DFT results

Calculations on ordered Mg0.25Zn0.75S0.625Se0.375 (space group #156) (on the lattice of Cd2Zn6S5Se3) with HSE06 yield a calculated minimum vertical band gap of 2.680 eV. With r2SCAN, we obtain for ordered ZnIn0.5Ga1.5O4 (space group #166) a static k value of 11.1.